Computed values

CsCl-type CsI (Pm-3m) by r2SCAN meta-GGA -> unit cell volume 98.21 Å³, number of atoms in the cell 2, volume per atom 49.10 Å³
KAgO<sub>2</sub> (C2/c) by DFT-LDA -> cell volume V 293.8 Å³, number of formula units Z 4, volume per atom 18.36 Å³
YReIr<sub>2</sub>Si<sub>2</sub> (Cmmm) by PET-OMat-S (machine-learned potential) -> cell volume V 199.3 Å³, number of atoms in the cell 12
Ti<sub>3</sub>TaMg<sub>2</sub>C<sub>2</sub> (P3m1) by GAM -> conventional cell volume (Z = 1) 121.4 Å³
Mg<sub>2</sub>CdZnTe<sub>4</sub> (I-4) by r2SCAN+D4 -> unit cell volume 518.2 Å³, number of formula units Z 2, volume per atom 32.38 Å³
Sr<sub>2</sub>BeSb<sub>2</sub> (Ibam) by r2SCAN+rVV10 -> unit cell volume (20 atoms) 594.6 Å³, volume per atom 29.73 Å³
Zr<sub>3</sub>Au<sub>2</sub>Cd (P4/mmm) by HSE03+SOC -> unit cell volume 120.4 Å³, number of formula units Z 1, volume per atom 20.07 Å³
ordered AlP<sub>0.6</sub>Sb<sub>0.4</sub> (I-4m2) by r2SCAN meta-GGA -> volume of the unit cell 475.9 Å³, number of atoms in the cell 20, volume per atom 23.79 Å³
ScZrRh5P2 (P4/mmm) by DFT (PBEsol) -> unit cell volume 132.4 Å³, number of atoms in the cell 9
K<sub>2</sub>Ni<sub>2</sub>F<sub>9</sub> (P1) by r2SCAN+U -> volume of the conventional unit cell 181.1 Å³, number of atoms in the cell 13
ZnHgSSe (R3m) by DFT-LDA -> cell volume (hexagonal axes) 278.2 Å³, number of atoms in the cell 12
Li<sub>2</sub>PtO<sub>2</sub> (Immm) by HSE06+D3 -> conventional cell volume 98.70 Å³, number of formula units Z 2